Simulation summary

r²SCAN predicts that hexagonal Ni2NbSb (No. 194) has a n(Sb 5p) per atom summed over filled states of 3.6 and a band center ε_5p − E_F of occupied Sb states of -5.14 eV. r²SCAN gives triclinic GdNb2O6 (No. 2) a n(Gd 5d) per atom summed over filled states of 1.1, a normalized first moment of the occupied Gd 5d projected density of states about the VBM of -6.08 eV, a n(Gd 4f) per atom summed over filled states of 7.1, a normalized first moment of the occupied Gd 4f projected density of states about the VBM of -5.67 eV, a n(Nb 4d) per atom summed over filled states of 2.7 and a normalized first moment of the occupied Nb 4d projected density of states about the VBM of -6.37 eV. r2SCAN+rVV10 predicts that triclinic C22H20N2O8 (No. 2) has a n(C 2p) per atom summed over filled states of 2.6, a normalized first moment of the occupied C 2p projected density of states about the VBM of -5.47 eV, a n(H 1s) per atom summed over filled states of 0.6, a normalized first moment of the occupied H 1s projected density of states about the VBM of -6.87 eV, a n(O 2p) per atom summed over filled states of 4.7 and a normalized first moment of the occupied O 2p projected density of states about the VBM of -4.52 eV. r²SCAN gives tetragonal ZnGa3Al12 (No. 123) a n(Al 3p) per atom summed over filled states of 2.1 and a band center ε_3p − E_F of occupied Al states of -4.69 eV. r²SCAN predicts that orthorhombic Ag7Zn3Ga2 (No. 69) has a n(Ga 4p) per atom summed over filled states of 3.0 and a band center ε_4p − E_F of occupied Ga states of -3.47 eV. r²SCAN gives orthorhombic perovskite LaTmO3 a n(La 5d) per atom summed over filled states of 1.2, a normalized first moment of the occupied La 5d projected density of states about the VBM of -1.84 eV, a n(La 4f) per atom summed over filled states of 0.2, a normalized first moment of the occupied La 4f projected density of states about the VBM of -1.04 eV, a n(Tm 5d) per atom summed over filled states of 1.2 and a normalized first moment of the occupied Tm 5d projected density of states about the VBM of -1.95 eV. r2SCAN+rVV10 gives monoclinic C2H2BNF4 (No. 4) a n(N 2p) per atom summed over filled states of 3.6, a normalized first moment of the occupied N 2p projected density of states about the VBM of -3.12 eV, a n(F 2p) per atom summed over filled states of 5.5 and a normalized first moment of the occupied F 2p projected density of states about the VBM of -2.26 eV. r²SCAN gives monoclinic Sr2Ni2Ir (No. 15) a n(Ni 3d) per atom summed over filled states of 9.0, a band center ε_3d − E_F of occupied Ni states of -1.66 eV, a n(Ir 5d) per atom summed over filled states of 8.4 and a band center ε_5d − E_F of occupied Ir states of -2.62 eV. r²SCAN predicts that orthorhombic La2RhPd2 (No. 38) has a n(La 5d) per atom summed over filled states of 2.0, a band center ε_5d − E_F of occupied La states of -2.49 eV, a n(La 4f) per atom summed over filled states of 0.2, a band center ε_4f − E_F of occupied La states of -2.10 eV, a n(Rh 4d) per atom summed over filled states of 8.4 and a band center ε_4d − E_F of occupied Rh states of -2.21 eV. r²SCAN predicts that PtGaAl4 (I41/amd) has a n(Pt 5d) per atom summed over filled states of 9.0, a band center ε_5d − E_F of occupied Pt states of -4.81 eV, a n(Ga 4s) per atom summed over filled states of 1.0, a band center ε_4s − E_F of occupied Ga states of -7.35 eV, a n(Ga 4p) per atom summed over filled states of 2.7 and a band center ε_4p − E_F of occupied Ga states of -3.65 eV. r2SCAN+rVV10 predicts that triclinic MoO3Cl (No. 1) has a n(Mo 4d) per atom summed over filled states of 3.3, a normalized first moment of the occupied Mo 4d projected density of states about the VBM of -4.71 eV, a n(O 2p) per atom summed over filled states of 4.7, a normalized first moment of the occupied O 2p projected density of states about the VBM of -3.03 eV, a n(Cl 3p) per atom summed over filled states of 4.8 and a normalized first moment of the occupied Cl 3p projected density of states about the VBM of -2.38 eV. r²SCAN gives monoclinic Sc4W2Ge3C3 (No. 15) a n(Ge 4p) per atom summed over filled states of 2.9, a band center ε_4p − E_F of occupied Ge states of -3.32 eV, a n(C 2p) per atom summed over filled states of 3.3 and a band center ε_2p − E_F of occupied C states of -3.85 eV.